Computed values

hexagonal MgRh₆Ge₃P in P6̄m2, hexagonal by r²SCAN => magnitude of CQ(Ge) 44.1 MHz, Ge NQR frequency ν_NQR (highest line) 7.02 MHz, electric field gradient (EFG) Vzz at phosphorus nuclei 0.85 ×10²¹ V/m², P-site field-gradient asymmetry parameter 0.00
hexagonal Ba₃Ni(CN)₃ in P6₃/m, hexagonal by r²SCAN => magnitude of CQ(N) 2.35 MHz, N NQR frequency ν_NQR (highest line) 2.21 MHz
La2NiSnO6 in R-3 by r2SCAN+U => magnitude of CQ(Ni) 0.406 MHz, Ni NQR frequency ν_NQR (highest line) 0.205 MHz, electric field gradient (EFG) Vzz at tin nuclei 2.09 ×10²¹ V/m², Sn-site field-gradient asymmetry parameter 0.00, electric field gradient (EFG) Vzz at oxygen nuclei 5.53 ×10²¹ V/m², O-site field-gradient asymmetry parameter 0.29
silinaite (NaLiSi₂O₅·2H₂O) by r²SCAN => magnitude of CQ(Li) 0.033 MHz, Li NQR frequency ν_NQR (highest line) 0.017 MHz, electric field gradient (EFG) Vzz at silicon nuclei -3.27 ×10²¹ V/m², Si-site field-gradient asymmetry parameter 0.13
monoclinic Ba₂Zn₃Ga₂ in C2/m, monoclinic by r²SCAN => magnitude of CQ(Ga) 15.2 MHz, Ga NQR frequency ν_NQR (highest line) 7.61 MHz
tetragonal Mg₅CuZn in P4/mmm, tetragonal by r²SCAN => magnitude of CQ(Zn) 2.33 MHz, Zn NQR frequency ν_NQR (highest line) 0.700 MHz
orthorhombic Ba₂LaInSe₅ in Cmc2₁, orthorhombic by r2SCAN+rVV10 => magnitude of CQ(In) 171 MHz, In NQR frequency ν_NQR (highest line) 26.5 MHz
monoclinic Ba₂MnBr₆ in P2₁/c, monoclinic by r2SCAN+U+rVV10 => magnitude of CQ(Mn) 17.1 MHz, Mn NQR frequency ν_NQR (highest line) 4.61 MHz
orthorhombic KCuZrTeSe₂ in Cmcm, orthorhombic by r2SCAN+rVV10 => magnitude of CQ(Cu) 3.82 MHz, Cu NQR frequency ν_NQR (highest line) 1.97 MHz, electric field gradient (EFG) Vzz at zirconium nuclei 3.48 ×10²¹ V/m², Zr-site field-gradient asymmetry parameter 0.12, magnitude of CQ(Zr) 14.8 MHz, Zr NQR frequency ν_NQR (highest line) 4.43 MHz
Rb3ICl2 in P-3m1 by r2SCAN+rVV10 => magnitude of CQ(Cl) 1.09 MHz, Cl NQR frequency ν_NQR (highest line) 0.544 MHz
monoclinic NaCuTiTeSe₂ in P2₁/m, monoclinic by r²SCAN => magnitude of CQ(Cu) 2.57 MHz, Cu NQR frequency ν_NQR (highest line) 1.31 MHz, electric field gradient (EFG) Vzz at titanium nuclei -1.72 ×10²¹ V/m², Ti-site field-gradient asymmetry parameter 0.30, magnitude of CQ(Ti) 10.3 MHz, Ti NQR frequency ν_NQR (highest line) 2.18 MHz
hexagonal Ba₂BiRuO₆ in P6₃/mmc, hexagonal by r²SCAN => magnitude of CQ(Ru) 8.05 MHz, Ru NQR frequency ν_NQR (highest line) 2.41 MHz